At the DFT (r2SCAN) level, Na2TeO3 (space group P21/c) shows an entropy of lattice vibrations at 50 K of 12.6 J/(mol K), an entropy of lattice vibrations at 100 K of 45.0 J/(mol K), an entropy of lattice vibrations at 200 K of 106.2 J/(mol K), an entropy of lattice vibrations at 298 K of 152.4 J/(mol K), an entropy of lattice vibrations at 600 K of 246.6 J/(mol K) and an entropy of lattice vibrations at 1000 K of 320.4 J/(mol K).
According to DFT (r2SCAN), IrCuSr3O6 (space group C2/c, No. 15) has an entropy of lattice vibrations at 50 K of 18 J/(mol K), an entropy of lattice vibrations at 100 K of 69 J/(mol K), an entropy of lattice vibrations at 200 K of 175 J/(mol K), an entropy of lattice vibrations at 298 K of 258 J/(mol K), an entropy of lattice vibrations at 600 K of 431 J/(mol K) and an entropy of lattice vibrations at 1000 K of 566 J/(mol K).
According to r²SCAN+U, NiBaTeO6 (space group P312, No. 149) has an entropy of lattice vibrations at 50 K of 15.3 J/(mol K), an entropy of lattice vibrations at 100 K of 46.8 J/(mol K), an entropy of lattice vibrations at 200 K of 111.6 J/(mol K), an entropy of lattice vibrations at 298 K of 169.2 J/(mol K), an entropy of lattice vibrations at 600 K of 299.7 J/(mol K) and an entropy of lattice vibrations at 1000 K of 408.6 J/(mol K).
According to DFT (r2SCAN), Ba5(PO4)3Br (space group P63/m) has an entropy of lattice vibrations at 50 K of 63 J/(mol K), an entropy of lattice vibrations at 100 K of 187 J/(mol K), an entropy of lattice vibrations at 200 K of 380 J/(mol K), an entropy of lattice vibrations at 298 K of 523 J/(mol K), an entropy of lattice vibrations at 600 K of 825 J/(mol K) and an entropy of lattice vibrations at 1000 K of 1073 J/(mol K).
At the DFT (r2SCAN) level, wolframite-type gallium orthoniobate (GaNbO4) shows an entropy of lattice vibrations at 50 K of 4.2 J/(mol K), an entropy of lattice vibrations at 100 K of 19.8 J/(mol K), an entropy of lattice vibrations at 200 K of 61.8 J/(mol K), an entropy of lattice vibrations at 298 K of 101.4 J/(mol K), an entropy of lattice vibrations at 600 K of 189.6 J/(mol K) and an entropy of lattice vibrations at 1000 K of 261.6 J/(mol K).
At the r²SCAN+U level, MoO5S (space group P-1, No. 2) shows an entropy of lattice vibrations at 50 K of 8.4 J/(mol K), an entropy of lattice vibrations at 100 K of 30.1 J/(mol K), an entropy of lattice vibrations at 200 K of 76.3 J/(mol K), an entropy of lattice vibrations at 298 K of 116.9 J/(mol K), an entropy of lattice vibrations at 600 K of 210.0 J/(mol K) and an entropy of lattice vibrations at 1000 K of 290.5 J/(mol K).
According to r²SCAN+U, Co2SeO3F2 (space group Pnma, No. 62) has an entropy of lattice vibrations at 50 K of 9.6 J/(mol K), an entropy of lattice vibrations at 100 K of 42.4 J/(mol K), an entropy of lattice vibrations at 200 K of 113.6 J/(mol K), an entropy of lattice vibrations at 298 K of 172.0 J/(mol K), an entropy of lattice vibrations at 600 K of 294.4 J/(mol K) and an entropy of lattice vibrations at 1000 K of 392.8 J/(mol K).
According to r²SCAN+U, langasite Ba3Co3TeO14P2 has an entropy of lattice vibrations at 50 K of 53 J/(mol K), an entropy of lattice vibrations at 100 K of 161 J/(mol K), an entropy of lattice vibrations at 200 K of 352 J/(mol K), an entropy of lattice vibrations at 298 K of 504 J/(mol K), an entropy of lattice vibrations at 600 K of 837 J/(mol K) and an entropy of lattice vibrations at 1000 K of 1111 J/(mol K).
According to DFT (r2SCAN), elpasolite cesium sodium yttrium fluoride (Cs2NaYF6) (space group Fm-3m, No. 225) has an entropy of lattice vibrations at 50 K of 46 J/(mol K), an entropy of lattice vibrations at 100 K of 127 J/(mol K), an entropy of lattice vibrations at 200 K of 254 J/(mol K), an entropy of lattice vibrations at 298 K of 342 J/(mol K), an entropy of lattice vibrations at 600 K of 508 J/(mol K) and an entropy of lattice vibrations at 1000 K of 633 J/(mol K).
At the DFT (r2SCAN) level, monoclinic copper(II) niobate (CuNb2O6) (space group P21/c, No. 14) shows an entropy of lattice vibrations at 50 K of 9.0 J/(mol K), an entropy of lattice vibrations at 100 K of 36.9 J/(mol K), an entropy of lattice vibrations at 200 K of 105.3 J/(mol K), an entropy of lattice vibrations at 298 K of 165.6 J/(mol K), an entropy of lattice vibrations at 600 K of 299.7 J/(mol K) and an entropy of lattice vibrations at 1000 K of 407.7 J/(mol K).
At the DFT (r2SCAN) level, NH4LiBeF4 (space group Pna21, No. 33) shows an entropy of lattice vibrations at 50 K of 15 J/(mol K), an entropy of lattice vibrations at 100 K of 50 J/(mol K), an entropy of lattice vibrations at 200 K of 117 J/(mol K), an entropy of lattice vibrations at 298 K of 173 J/(mol K), an entropy of lattice vibrations at 600 K of 297 J/(mol K) and an entropy of lattice vibrations at 1000 K of 406 J/(mol K).
At the DFT (r2SCAN) level, PtAgSr3O6 (space group R-3c, No. 167) shows an entropy of lattice vibrations at 50 K of 30 J/(mol K), an entropy of lattice vibrations at 100 K of 90 J/(mol K), an entropy of lattice vibrations at 200 K of 202 J/(mol K), an entropy of lattice vibrations at 298 K of 289 J/(mol K), an entropy of lattice vibrations at 600 K of 464 J/(mol K) and an entropy of lattice vibrations at 1000 K of 601 J/(mol K).
At the DFT (r2SCAN) level, Mg4SrBa3F16 (space group Cm, No. 8) shows an entropy of lattice vibrations at 50 K of 60 J/(mol K), an entropy of lattice vibrations at 100 K of 182 J/(mol K), an entropy of lattice vibrations at 200 K of 430 J/(mol K), an entropy of lattice vibrations at 298 K of 622 J/(mol K), an entropy of lattice vibrations at 600 K of 1008 J/(mol K) and an entropy of lattice vibrations at 1000 K of 1306 J/(mol K).
At the r²SCAN+rVV10 level, Ta4BTe8 (space group Pbam, No. 55) shows an entropy of lattice vibrations at 50 K of 69 J/(mol K), an entropy of lattice vibrations at 100 K of 192 J/(mol K), an entropy of lattice vibrations at 200 K of 372 J/(mol K), an entropy of lattice vibrations at 298 K of 489 J/(mol K), an entropy of lattice vibrations at 600 K of 707 J/(mol K) and an entropy of lattice vibrations at 1000 K of 870 J/(mol K).
At the r²SCAN+U level, CrAg2F5 (space group Immm, No. 71) shows an entropy of lattice vibrations at 50 K of 32.8 J/(mol K), an entropy of lattice vibrations at 100 K of 85.6 J/(mol K), an entropy of lattice vibrations at 200 K of 173.6 J/(mol K), an entropy of lattice vibrations at 298 K of 238.4 J/(mol K), an entropy of lattice vibrations at 600 K of 367.2 J/(mol K) and an entropy of lattice vibrations at 1000 K of 466.4 J/(mol K).
According to DFT (r2SCAN), HfS2 (space group Fd-3m) has an entropy of lattice vibrations at 50 K of 10.8 J/(mol K), an entropy of lattice vibrations at 100 K of 29.4 J/(mol K), an entropy of lattice vibrations at 200 K of 64.2 J/(mol K), an entropy of lattice vibrations at 298 K of 90.0 J/(mol K), an entropy of lattice vibrations at 600 K of 139.5 J/(mol K) and an entropy of lattice vibrations at 1000 K of 177.3 J/(mol K).
According to DFT (r2SCAN), Bi2Ni2HfMg (space group I-42d, No. 122) has an entropy of lattice vibrations at 50 K of 23.4 J/(mol K), an entropy of lattice vibrations at 100 K of 75.6 J/(mol K), an entropy of lattice vibrations at 200 K of 159.0 J/(mol K), an entropy of lattice vibrations at 298 K of 214.2 J/(mol K), an entropy of lattice vibrations at 600 K of 316.2 J/(mol K) and an entropy of lattice vibrations at 1000 K of 392.4 J/(mol K).
According to DFT (r2SCAN), Al2GaScS6 (space group C2/c, No. 15) has an entropy of lattice vibrations at 50 K of 23 J/(mol K), an entropy of lattice vibrations at 100 K of 78 J/(mol K), an entropy of lattice vibrations at 200 K of 184 J/(mol K), an entropy of lattice vibrations at 298 K of 266 J/(mol K), an entropy of lattice vibrations at 600 K of 427 J/(mol K) and an entropy of lattice vibrations at 1000 K of 552 J/(mol K).
According to r²SCAN+rVV10, Al2AuCuTe4 (space group I-4, No. 82) has an entropy of lattice vibrations at 50 K of 62.4 J/(mol K), an entropy of lattice vibrations at 100 K of 138.4 J/(mol K), an entropy of lattice vibrations at 200 K of 248.0 J/(mol K), an entropy of lattice vibrations at 298 K of 321.6 J/(mol K), an entropy of lattice vibrations at 600 K of 456.0 J/(mol K) and an entropy of lattice vibrations at 1000 K of 557.6 J/(mol K).
According to r²SCAN+rVV10, NbAg3Se2S2 (space group Cmm2, No. 35) has an entropy of lattice vibrations at 50 K of 60.8 J/(mol K), an entropy of lattice vibrations at 100 K of 130.4 J/(mol K), an entropy of lattice vibrations at 200 K of 236.0 J/(mol K), an entropy of lattice vibrations at 298 K of 308.0 J/(mol K), an entropy of lattice vibrations at 600 K of 442.4 J/(mol K) and an entropy of lattice vibrations at 1000 K of 543.2 J/(mol K).
At the r²SCAN+rVV10 level, anti-PbCl2-type dirubidium telluride (Rb2Te) shows an entropy of lattice vibrations at 50 K of 44.7 J/(mol K), an entropy of lattice vibrations at 100 K of 88.5 J/(mol K), an entropy of lattice vibrations at 200 K of 138.0 J/(mol K), an entropy of lattice vibrations at 298 K of 167.4 J/(mol K), an entropy of lattice vibrations at 600 K of 219.6 J/(mol K) and an entropy of lattice vibrations at 1000 K of 257.7 J/(mol K).
At the DFT (r2SCAN) level, In2Pt3 (space group P63/mmc, No. 194) shows an entropy of lattice vibrations at 50 K of 31.0 J/(mol K), an entropy of lattice vibrations at 100 K of 85.5 J/(mol K), an entropy of lattice vibrations at 200 K of 161.5 J/(mol K), an entropy of lattice vibrations at 298 K of 209.0 J/(mol K), an entropy of lattice vibrations at 600 K of 294.5 J/(mol K) and an entropy of lattice vibrations at 1000 K of 358.0 J/(mol K).
At the r²SCAN+U level, AlMnO3 (space group P-1, No. 2) shows an entropy of lattice vibrations at 50 K of 1.5 J/(mol K), an entropy of lattice vibrations at 100 K of 9.0 J/(mol K), an entropy of lattice vibrations at 200 K of 37.5 J/(mol K), an entropy of lattice vibrations at 298 K of 67.0 J/(mol K), an entropy of lattice vibrations at 600 K of 138.5 J/(mol K) and an entropy of lattice vibrations at 1000 K of 198.0 J/(mol K).
At the DFT (r2SCAN) level, Mg2Co3CrS8 (space group R-3m) shows an entropy of lattice vibrations at 50 K of 13 J/(mol K), an entropy of lattice vibrations at 100 K of 64 J/(mol K), an entropy of lattice vibrations at 200 K of 197 J/(mol K), an entropy of lattice vibrations at 298 K of 309 J/(mol K), an entropy of lattice vibrations at 600 K of 533 J/(mol K) and an entropy of lattice vibrations at 1000 K of 708 J/(mol K).
At the r²SCAN+rVV10 level, C10H14B2Cl4MnN2O4 (space group P-1) shows an entropy of lattice vibrations at 50 K of 56 J/(mol K), an entropy of lattice vibrations at 100 K of 163 J/(mol K), an entropy of lattice vibrations at 200 K of 340 J/(mol K), an entropy of lattice vibrations at 298 K of 481 J/(mol K), an entropy of lattice vibrations at 600 K of 832 J/(mol K) and an entropy of lattice vibrations at 1000 K of 1180 J/(mol K).
At the DFT (r2SCAN) level, PtHoSb (space group F-43m, No. 216) shows an entropy of lattice vibrations at 50 K of 16.5 J/(mol K), an entropy of lattice vibrations at 100 K of 48.9 J/(mol K), an entropy of lattice vibrations at 200 K of 94.5 J/(mol K), an entropy of lattice vibrations at 298 K of 123.0 J/(mol K), an entropy of lattice vibrations at 600 K of 174.6 J/(mol K) and an entropy of lattice vibrations at 1000 K of 212.7 J/(mol K).
According to r²SCAN+rVV10, Ta3SBr7 (space group Cm) has an entropy of lattice vibrations at 50 K of 48 J/(mol K), an entropy of lattice vibrations at 100 K of 143 J/(mol K), an entropy of lattice vibrations at 200 K of 292 J/(mol K), an entropy of lattice vibrations at 298 K of 392 J/(mol K), an entropy of lattice vibrations at 600 K of 578 J/(mol K) and an entropy of lattice vibrations at 1000 K of 716 J/(mol K).
At the r²SCAN+rVV10 level, C8H6O6Pb (space group P-1) shows an entropy of lattice vibrations at 50 K of 29 J/(mol K), an entropy of lattice vibrations at 100 K of 84 J/(mol K), an entropy of lattice vibrations at 200 K of 178 J/(mol K), an entropy of lattice vibrations at 298 K of 260 J/(mol K), an entropy of lattice vibrations at 600 K of 466 J/(mol K) and an entropy of lattice vibrations at 1000 K of 668 J/(mol K).
At the DFT (r2SCAN) level, Cr4AlS8 (space group F-43m, No. 216) shows an entropy of lattice vibrations at 50 K of 30 J/(mol K), an entropy of lattice vibrations at 100 K of 92 J/(mol K), an entropy of lattice vibrations at 200 K of 229 J/(mol K), an entropy of lattice vibrations at 298 K of 335 J/(mol K), an entropy of lattice vibrations at 600 K of 547 J/(mol K) and an entropy of lattice vibrations at 1000 K of 710 J/(mol K).
According to DFT (r2SCAN), CuAuF4 (space group P-1) has an entropy of lattice vibrations at 50 K of 24.0 J/(mol K), an entropy of lattice vibrations at 100 K of 61.8 J/(mol K), an entropy of lattice vibrations at 200 K of 127.8 J/(mol K), an entropy of lattice vibrations at 298 K of 177.0 J/(mol K), an entropy of lattice vibrations at 600 K of 274.2 J/(mol K) and an entropy of lattice vibrations at 1000 K of 348.6 J/(mol K).
At the DFT (r2SCAN) level, BeNa6S4 (space group P63mc, No. 186) shows an entropy of lattice vibrations at 50 K of 21 J/(mol K), an entropy of lattice vibrations at 100 K of 91 J/(mol K), an entropy of lattice vibrations at 200 K of 224 J/(mol K), an entropy of lattice vibrations at 298 K of 319 J/(mol K), an entropy of lattice vibrations at 600 K of 502 J/(mol K) and an entropy of lattice vibrations at 1000 K of 640 J/(mol K).
According to r²SCAN+U, WTaCa2O6 (space group R3, No. 146) has an entropy of lattice vibrations at 50 K of 14 J/(mol K), an entropy of lattice vibrations at 100 K of 56 J/(mol K), an entropy of lattice vibrations at 200 K of 144 J/(mol K), an entropy of lattice vibrations at 298 K of 216 J/(mol K), an entropy of lattice vibrations at 600 K of 369 J/(mol K) and an entropy of lattice vibrations at 1000 K of 491 J/(mol K).